With r²SCAN+rVV10, we obtain for C₅H₆ClN₃O in Pnma, orthorhombic a volume of the unit cell of 658.6 Å³ and a number of formula units Z of 4.
With r²SCAN+rVV10, we obtain for Sr8P5Cl in I-4 a cell volume (Z = 2) of 787.1 Å³.